Crystal; Space group; System; Theory; Remark; Result
Bi2CaO4; #12; electron carriers; r²SCAN + spin-orbit coupling; -; "thermoelectric power at 300 K and a carrier density of 1e+18 cm⁻³ -430 μV K⁻¹; thermoelectric power at 300 K and a carrier density of 1e+19 cm⁻³ -237 μV K⁻¹; thermoelectric power at 300 K and a carrier density of 1e+20 cm⁻³ -82 μV K⁻¹"
Al2AuCuTe4; #82; holes; r²SCAN + spin-orbit coupling; -; "thermoelectric power at 300 K and a carrier density of 1e+18 cm⁻³ 453 μV K⁻¹; thermoelectric power at 300 K and a carrier density of 1e+19 cm⁻³ 266 μV K⁻¹; thermoelectric power at 300 K and a carrier density of 1e+20 cm⁻³ 113 μV K⁻¹; thermoelectric power at 300 K and a carrier density of 1e+21 cm⁻³ 40 μV K⁻¹"
bismuth disulfide; #4; holes; HSE06 + spin-orbit coupling; -; "thermoelectric power at 300 K and a carrier density of 1e+18 cm⁻³ 569 μV K⁻¹; thermoelectric power at 300 K and a carrier density of 1e+19 cm⁻³ 375 μV K⁻¹; thermoelectric power at 300 K and a carrier density of 1e+20 cm⁻³ 203 μV K⁻¹; thermoelectric power at 300 K and a carrier density of 1e+21 cm⁻³ 68 μV K⁻¹"
PdTiSi; #62; electron carriers; HSE06 + spin-orbit coupling; -; "thermoelectric power at 300 K and a carrier density of 1e+18 cm⁻³ 30 μV K⁻¹; thermoelectric power at 300 K and a carrier density of 1e+19 cm⁻³ 28 μV K⁻¹; thermoelectric power at 300 K and a carrier density of 1e+20 cm⁻³ 14 μV K⁻¹; thermoelectric power at 300 K and a carrier density of 1e+21 cm⁻³ -28 μV K⁻¹"
anti-K2NiF4-type Bi2Ca4O; -; holes; HSE06 + spin-orbit coupling; -; "thermoelectric power at 300 K and a carrier density of 1e+18 cm⁻³ 377 μV K⁻¹; thermoelectric power at 300 K and a carrier density of 1e+19 cm⁻³ 192 μV K⁻¹; thermoelectric power at 300 K and a carrier density of 1e+20 cm⁻³ 61 μV K⁻¹"
Sr3BaO4; #65; holes; HSE06 + spin-orbit coupling; -; "thermoelectric power at 300 K and a carrier density of 1e+18 cm⁻³ 656 μV K⁻¹; thermoelectric power at 300 K and a carrier density of 1e+19 cm⁻³ 459 μV K⁻¹; thermoelectric power at 300 K and a carrier density of 1e+20 cm⁻³ 275 μV K⁻¹; thermoelectric power at 300 K and a carrier density of 1e+21 cm⁻³ 132 μV K⁻¹"
Ca2BaAs2; #164; electron carriers; HSE06 + spin-orbit coupling; -; "thermoelectric power at 300 K and a carrier density of 1e+18 cm⁻³ -526 μV K⁻¹; thermoelectric power at 300 K and a carrier density of 1e+19 cm⁻³ -330 μV K⁻¹; thermoelectric power at 300 K and a carrier density of 1e+20 cm⁻³ -148 μV K⁻¹; thermoelectric power at 300 K and a carrier density of 1e+21 cm⁻³ -39 μV K⁻¹"
SrLiBS3; #62; holes; r²SCAN + spin-orbit coupling; -; "thermoelectric power at 300 K and a carrier density of 1e+18 cm⁻³ 677 μV K⁻¹; thermoelectric power at 300 K and a carrier density of 1e+19 cm⁻³ 480 μV K⁻¹; thermoelectric power at 300 K and a carrier density of 1e+20 cm⁻³ 287 μV K⁻¹; thermoelectric power at 300 K and a carrier density of 1e+21 cm⁻³ 117 μV K⁻¹"
La2MgGeO6; R-3; electrons; r²SCAN + spin-orbit coupling; -; "thermoelectric power at 300 K and a carrier density of 1e+18 cm⁻³ -627 μV K⁻¹; thermoelectric power at 300 K and a carrier density of 1e+19 cm⁻³ -430 μV K⁻¹; thermoelectric power at 300 K and a carrier density of 1e+20 cm⁻³ -239 μV K⁻¹; thermoelectric power at 300 K and a carrier density of 1e+21 cm⁻³ -80 μV K⁻¹"
CuYBaSe3; #63; electron carriers; r²SCAN + spin-orbit coupling; -; "thermoelectric power at 300 K and a carrier density of 1e+18 cm⁻³ -435 μV K⁻¹; thermoelectric power at 300 K and a carrier density of 1e+19 cm⁻³ -242 μV K⁻¹; thermoelectric power at 300 K and a carrier density of 1e+20 cm⁻³ -85 μV K⁻¹"
KBBF; #155; electron carriers; r²SCAN + spin-orbit coupling; -; "thermoelectric power at 300 K and a carrier density of 1e+18 cm⁻³ -425 μV K⁻¹; thermoelectric power at 300 K and a carrier density of 1e+19 cm⁻³ -233 μV K⁻¹; thermoelectric power at 300 K and a carrier density of 1e+20 cm⁻³ -79 μV K⁻¹"
tellurium trioxide; #12; holes; r²SCAN + spin-orbit coupling; -; "thermoelectric power at 300 K and a carrier density of 1e+18 cm⁻³ 745 μV K⁻¹; thermoelectric power at 300 K and a carrier density of 1e+19 cm⁻³ 547 μV K⁻¹; thermoelectric power at 300 K and a carrier density of 1e+20 cm⁻³ 351 μV K⁻¹; thermoelectric power at 300 K and a carrier density of 1e+21 cm⁻³ 172 μV K⁻¹"
β-LiAsSe2; -; holes; HSE06 + spin-orbit coupling; -; "thermoelectric power at 300 K and a carrier density of 1e+18 cm⁻³ 555 μV K⁻¹; thermoelectric power at 300 K and a carrier density of 1e+19 cm⁻³ 360 μV K⁻¹; thermoelectric power at 300 K and a carrier density of 1e+20 cm⁻³ 186 μV K⁻¹; thermoelectric power at 300 K and a carrier density of 1e+21 cm⁻³ 56 μV K⁻¹"
Al2SnO7B2; #155; holes; HSE06 + spin-orbit coupling; The holes are so heavy that they may hop rather than move in bands, which the calculation assumes; "thermoelectric power at 300 K and a carrier density of 1e+18 cm⁻³ 801 μV K⁻¹; thermoelectric power at 300 K and a carrier density of 1e+19 cm⁻³ 602 μV K⁻¹; thermoelectric power at 300 K and a carrier density of 1e+20 cm⁻³ 404 μV K⁻¹; thermoelectric power at 300 K and a carrier density of 1e+21 cm⁻³ 203 μV K⁻¹"
ZnSrAsF; #129; electron carriers; HSE06 + spin-orbit coupling; -; "thermoelectric power at 300 K and a carrier density of 1e+18 cm⁻³ -370 μV K⁻¹; thermoelectric power at 300 K and a carrier density of 1e+19 cm⁻³ -185 μV K⁻¹; thermoelectric power at 300 K and a carrier density of 1e+20 cm⁻³ -55 μV K⁻¹"
BiKO2; #15; holes; HSE06 + spin-orbit coupling; -; "thermoelectric power at 300 K and a carrier density of 1e+18 cm⁻³ 576 μV K⁻¹; thermoelectric power at 300 K and a carrier density of 1e+19 cm⁻³ 379 μV K⁻¹; thermoelectric power at 300 K and a carrier density of 1e+20 cm⁻³ 191 μV K⁻¹; thermoelectric power at 300 K and a carrier density of 1e+21 cm⁻³ 67 μV K⁻¹"
Ga2SbP; P-4m2; electrons; HSE06 + spin-orbit coupling; -; "thermoelectric power at 300 K and a carrier density of 1e+18 cm⁻³ -257 μV K⁻¹; thermoelectric power at 300 K and a carrier density of 1e+19 cm⁻³ -139 μV K⁻¹; thermoelectric power at 300 K and a carrier density of 1e+20 cm⁻³ -55 μV K⁻¹"
Ba3Si2B6O16; #2; electron carriers; r²SCAN + spin-orbit coupling; -; "thermoelectric power at 300 K and a carrier density of 1e+18 cm⁻³ -431 μV K⁻¹; thermoelectric power at 300 K and a carrier density of 1e+19 cm⁻³ -238 μV K⁻¹; thermoelectric power at 300 K and a carrier density of 1e+20 cm⁻³ -83 μV K⁻¹; thermoelectric power at 300 K and a carrier density of 1e+21 cm⁻³ -21 μV K⁻¹"
AuInGeS3; Cmcm; holes; r²SCAN + spin-orbit coupling; The undoped crystal's own electrons and holes change the coefficient by 10 μV/K or more up to 10¹⁸ per cm³ at 900 K, and the second set's often at heavier doping and lower temperature too. Those values hang on the gap, and on giving electrons and holes the same relaxation time. r2SCAN usually makes a gap too narrow. HSE06 gives these bands a gap of 1.23 eV; "thermoelectric power at 300 K and a carrier density of 1e+18 cm⁻³ 482 μV K⁻¹; thermoelectric power at 300 K and a carrier density of 1e+19 cm⁻³ 286 μV K⁻¹; thermoelectric power at 300 K and a carrier density of 1e+20 cm⁻³ 107 μV K⁻¹; thermoelectric power at 300 K and a carrier density of 1e+21 cm⁻³ 21 μV K⁻¹"
LiBa4CuO10C2; #121; holes; r²SCAN + spin-orbit coupling; The undoped crystal's own electrons and holes change the coefficient by 10 μV/K or more up to 10¹⁸ per cm³ at 900 K, and the second set's often at heavier doping and lower temperature too. Those values hang on the gap, and on giving electrons and holes the same relaxation time. r2SCAN usually makes a gap too narrow. HSE06 gives these bands a gap of 2.69 eV; "thermoelectric power at 300 K and a carrier density of 1e+18 cm⁻³ 627 μV K⁻¹; thermoelectric power at 300 K and a carrier density of 1e+19 cm⁻³ 429 μV K⁻¹; thermoelectric power at 300 K and a carrier density of 1e+20 cm⁻³ 231 μV K⁻¹; thermoelectric power at 300 K and a carrier density of 1e+21 cm⁻³ 54 μV K⁻¹"
BiNa3O3; #217; electron carriers; HSE06 + spin-orbit coupling; The electrons are so heavy that they may hop rather than move in bands, which the calculation assumes; "thermoelectric power at 300 K and a carrier density of 1e+18 cm⁻³ -723 μV K⁻¹; thermoelectric power at 300 K and a carrier density of 1e+19 cm⁻³ -524 μV K⁻¹; thermoelectric power at 300 K and a carrier density of 1e+20 cm⁻³ -326 μV K⁻¹; thermoelectric power at 300 K and a carrier density of 1e+21 cm⁻³ -120 μV K⁻¹"
Ag2SrGeS4; #23; holes; r²SCAN + spin-orbit coupling; The undoped crystal's own electrons and holes change the coefficient by 10 μV/K or more up to 10¹⁸ per cm³ at 900 K, and the second set's often at heavier doping and lower temperature too. Those values hang on the gap, and on giving electrons and holes the same relaxation time. r2SCAN usually makes a gap too narrow. HSE06 gives these bands a gap of 1.41 eV; "thermoelectric power at 300 K and a carrier density of 1e+18 cm⁻³ 400 μV K⁻¹; thermoelectric power at 300 K and a carrier density of 1e+19 cm⁻³ 209 μV K⁻¹; thermoelectric power at 300 K and a carrier density of 1e+20 cm⁻³ 68 μV K⁻¹"
C4H14CaN2O7; #2; electron carriers; HSE06 + spin-orbit coupling; -; "thermoelectric power at 300 K and a carrier density of 1e+18 cm⁻³ -665 μV K⁻¹; thermoelectric power at 300 K and a carrier density of 1e+19 cm⁻³ -467 μV K⁻¹; thermoelectric power at 300 K and a carrier density of 1e+20 cm⁻³ -269 μV K⁻¹; thermoelectric power at 300 K and a carrier density of 1e+21 cm⁻³ -72 μV K⁻¹"
NiTiGe; #62; holes; r²SCAN + spin-orbit coupling; The undoped crystal's own electrons and holes change the coefficient by 10 μV/K or more up to 10²¹ per cm³ at 300 K, up to 10²¹ at 600 K and up to 10²¹ at 900 K, and the second set's often at heavier doping and lower temperature too. Those values, of which some even have their sign reversed, hang on the overlap, and on giving electrons and holes the same relaxation time. HSE06 gives these bands no gap; "thermoelectric power at 300 K and a carrier density of 1e+18 cm⁻³ -27 μV K⁻¹; thermoelectric power at 300 K and a carrier density of 1e+19 cm⁻³ -27 μV K⁻¹; thermoelectric power at 300 K and a carrier density of 1e+20 cm⁻³ -21 μV K⁻¹; thermoelectric power at 300 K and a carrier density of 1e+21 cm⁻³ 51 μV K⁻¹"
strontium orthostannate; #138; electron carriers; HSE06 + spin-orbit coupling; -; "thermoelectric power at 300 K and a carrier density of 1e+18 cm⁻³ -371 μV K⁻¹; thermoelectric power at 300 K and a carrier density of 1e+19 cm⁻³ -184 μV K⁻¹; thermoelectric power at 300 K and a carrier density of 1e+20 cm⁻³ -55 μV K⁻¹"
GaS; P-6m2; electrons; r²SCAN + spin-orbit coupling; -; "thermoelectric power at 300 K and a carrier density of 1e+18 cm⁻³ -605 μV K⁻¹; thermoelectric power at 300 K and a carrier density of 1e+19 cm⁻³ -407 μV K⁻¹; thermoelectric power at 300 K and a carrier density of 1e+20 cm⁻³ -212 μV K⁻¹; thermoelectric power at 300 K and a carrier density of 1e+21 cm⁻³ -50 μV K⁻¹"
LaSrI4; #15; electron carriers; r²SCAN + spin-orbit coupling; The undoped crystal's own electrons and holes change the coefficient by 10 μV/K or more up to 10²⁰ per cm³ at 300 K, up to 10²⁰ at 600 K and up to 10²¹ at 900 K, and the second set's often at heavier doping and lower temperature too. Those values, of which some even have their sign reversed, hang on the overlap, and on giving electrons and holes the same relaxation time. r2SCAN can close a real gap; "thermoelectric power at 300 K and a carrier density of 1e+20 cm⁻³ -26 μV K⁻¹; thermoelectric power at 300 K and a carrier density of 1e+21 cm⁻³ 32 μV K⁻¹"
CsMo3Se3; P63/m; electrons; HSE06 + spin-orbit coupling; -; "thermoelectric power at 300 K and a carrier density of 1e+18 cm⁻³ -1 μV K⁻¹; thermoelectric power at 300 K and a carrier density of 1e+19 cm⁻³ -5 μV K⁻¹; thermoelectric power at 300 K and a carrier density of 1e+21 cm⁻³ -18 μV K⁻¹"
HgCu2SiS4; #121; holes; r²SCAN + spin-orbit coupling; The undoped crystal's own electrons and holes change the coefficient by 10 μV/K or more up to 10¹⁸ per cm³ at 600 K and up to 10¹⁹ at 900 K, and the second set's often at heavier doping and lower temperature too. Those values, of which some even have their sign reversed, hang on the gap, and on giving electrons and holes the same relaxation time. r2SCAN usually makes a gap too narrow. HSE06 gives these bands a gap of 1.56 eV; "thermoelectric power at 300 K and a carrier density of 1e+18 cm⁻³ 626 μV K⁻¹; thermoelectric power at 300 K and a carrier density of 1e+19 cm⁻³ 431 μV K⁻¹; thermoelectric power at 300 K and a carrier density of 1e+20 cm⁻³ 253 μV K⁻¹; thermoelectric power at 300 K and a carrier density of 1e+21 cm⁻³ 111 μV K⁻¹"
BiYO4; #15; electron carriers; r²SCAN + spin-orbit coupling; -; "thermoelectric power at 300 K and a carrier density of 1e+18 cm⁻³ -368 μV K⁻¹; thermoelectric power at 300 K and a carrier density of 1e+19 cm⁻³ -182 μV K⁻¹; thermoelectric power at 300 K and a carrier density of 1e+20 cm⁻³ -56 μV K⁻¹"
CaAg2V4O12; P4/nbm; holes; HSE06 + spin-orbit coupling; The holes are so heavy that they may hop rather than move in bands, which the calculation assumes; "thermoelectric power at 300 K and a carrier density of 1e+18 cm⁻³ 662 μV K⁻¹; thermoelectric power at 300 K and a carrier density of 1e+19 cm⁻³ 464 μV K⁻¹; thermoelectric power at 300 K and a carrier density of 1e+20 cm⁻³ 273 μV K⁻¹; thermoelectric power at 300 K and a carrier density of 1e+21 cm⁻³ 116 μV K⁻¹"
DyAlO3; Pnma; holes; HSE06 hybrid DFT; -; "thermoelectric power at 300 K and a carrier density of 1e+18 cm⁻³ 667 μV K⁻¹; thermoelectric power at 300 K and a carrier density of 1e+19 cm⁻³ 470 μV K⁻¹; thermoelectric power at 300 K and a carrier density of 1e+20 cm⁻³ 281 μV K⁻¹; thermoelectric power at 300 K and a carrier density of 1e+21 cm⁻³ 139 μV K⁻¹"